First-principles data

| crystal | space group | functional | result |
|---|---|---|---|
| Ag2BiGeTe4 | I-42m | r2SCAN+rVV10 | silver electric field gradient (V$_{zz}$) 2.52 ×10²¹ V/m²; η of the EFG at Ag 0.00; bismuth electric field gradient (V$_{zz}$) -61.9 ×10²¹ V/m²; η of the EFG at Bi 0.00; Bi quadrupolar coupling constant C$_Q$ (absolute value) 632 MHz; highest zero-field quadrupole resonance frequency of the Bi nuclei 105 MHz |
| HfPuO$_3$ | No. 62 | r2SCAN+U | hafnium electric field gradient (V$_{zz}$) -2.67 ×10²¹ V/m²; η of the EFG at Hf 0.43; Hf quadrupolar coupling constant C$_Q$ (absolute value) 218 MHz; highest zero-field quadrupole resonance frequency of the Hf nuclei 45.8 MHz |